First-principles data

crystal & space group & system & theory & average volume per atom [A^3/atom] \\
\hline
GeNbO₄ & I-4, tetragonal & - & PBEsol & 22.8 \\
Cs₃PaSe₆Y₂ & C2/m, monoclinic & - & r²SCAN+rVV10 & 32.2 \\
BaLaS₂ & C2/m, monoclinic & - & PET-OMAD-S (machine-learned potential) & 27.4 \\
MnInCl2F & P4/mmm & - & r²SCAN+U & 21.8 \\
AgH₄Tl₃ & Imm2, orthorhombic & - & PBEsol & 16.6 \\
MoNbV₃ & C2/m, monoclinic & - & r2SCAN & 14.8 \\
C₂Sn₂TiZr₃ & P3m1, trigonal & [11-20] axis strained uniaxially by +3.6% & HSE06 & 17.4 \\
Nb5Co & Cmmm & - & PBEsol & 16.2 \\
Pd₂Sr₃ & I4/mmm, tetragonal & - & r²SCAN+rVV10 & 30.4 \\
BCNi₂ & Cc, monoclinic & - & PET-OMat-S (machine-learned potential) & 8.3 \\
Rh₅TiZr₆ & Immm, orthorhombic & - & r2SCAN & 18.0 \\
AcCrPoO6 & P-31c & - & r2SCAN & 14.7 \\
ScCuTe2 & R3m & - & MACE-MPA-0 (machine-learned potential) & 26.9 \\
AgGaHg₂S₄ & I-42m, tetragonal & - & PBEsol & 23.4 \\
GeS₂Sc₂Te₂ & Imm2, orthorhombic & - & PET-MAD-S 1.6 (machine-learned potential) & 25.2 \\
Ag₂CuFrTe₂ & C2/m, monoclinic & - & PBEsol & 36.7 \\